When Au2Ag3 [R-3m, no. 166] (on the lattice of Ni2Ag3) is calculated with r²SCAN (remark: without LO-TO splitting), the highest phonon wavenumber at q = 0 (without LO–TO splitting) is 248 cm^-1.
When Gd3Ni2 [C2/m, no. 12] is calculated with r²SCAN, the colour parameter L* is 78, the CIELAB red-green coordinate a* is 1, the CIELAB b* is 1 and the metric chroma C*ab is 1.
When the (001) face of Zr2Ni7 [C2/m, no. 12] (11.9 Å film) is calculated with GGA-PBEsol, the work function φ is 4.97 eV.
When GeBi2Sb2Se7 [P3m1] is calculated with r2SCAN+rVV10, the E_form is -0.32 eV atom⁻¹.
We ran HSE06 + SOC on the In0.8125Al0.1875P0.8125Sb0.1875/InAs interface, strained to InAs (001) and found that its CBO (InAs relative to In0.8125Al0.1875P0.8125Sb0.1875) is -0.603 eV, its VBO (In0.8125Al0.1875P0.8125Sb0.1875 relative to InAs) is -0.052 eV, its calculated energy gap of In0.8125Al0.1875P0.8125Sb0.1875 is 0.955 eV and its calculated energy gap of InAs is 0.300 eV.
We ran r²SCAN on LaRhGeSi [P21/m, no. 11] and found that its minimum rhodium–silicon bond distance d_min is 2.35 Å, its minimum rhodium–germanium bond distance d_min is 2.55 Å and its minimum lanthanum–silicon bond distance d_min is 3.09 Å.
When ScZn2Ga [Cmcm, no. 63] is calculated with r²SCAN, the hyperbolic window width is 0.00 eV and the interband ε2 averaged over 800–2500 nm is 41.
We ran r2SCAN+rVV10 on Na2YPaSe4 [P2/m, no. 10] and found that its modulus of the Pa atomic spin moment with SO coupling is 1.22 μ_B.
We ran r²SCAN on La4IrIn6Ga6 [Im-3m, no. 229] and found that its modulus of rigidity is 46 GPa and its Young's modulus E is 113 GPa.
We ran GGA-PBEsol on ScAlRh2 [Fm-3m, no. 225] and found that its mean atomic volume is 14.6 Å^3/atom.
We ran r2SCAN+rVV10 on the (0001) face of CsPrS2 [P63/mmc, no. 194] (remark: 4f levels left out) and found that its valence band maximum below the vacuum level is 2.26 eV.
We ran WC on Cs2TlCl5 [I4mm, no. 107] (+0.75% uniaxial strain along [110]) and found that its calculated minimum direct energy gap is 2.573 eV.
We ran HSE on ZnMn2WN4 [P-42m, no. 111] (temperature: 300) (remark: without scattering by spins) and found that its highest principal lattice thermal conductivity at 300 K from the Peierls–Boltzmann equation with the HSE06 hybrid functional is 33.36 W m-1 K-1, its HSE06-BTE average κ_lat at 300 K with no isotope scattering is 34.70 W m-1 K-1, its κL along a at 300 K (HSE06, BTE) is 33.36 W m-1 K-1, its κph,b (300 K, HSE06 BTE) is 33.36 W m-1 K-1 and its BTE-predicted c-direction phonon thermal conductivity κph at 300 K in HSE06 is 32.40 W m-1 K-1.
We ran GGA-PBEsol on CsCaP [P4/nmm, no. 129] (+0.5% biaxial strain in the (001) plane) and found that its ε(0) is 13.1.
When the (11-20) face of LiZr3Co3SnBi2 [P3m1, no. 156] (no spin) is calculated with r2SCAN+rVV10, the γ_surf is 1.84 J m⁻².
We ran r2SCAN+rVV10 on a film of δ-NbN(100) on zinc-blende AlSb(100) (remark: this method failed a lab check: work of separation) and found that its work of separation W_sep is 1.31 J m⁻².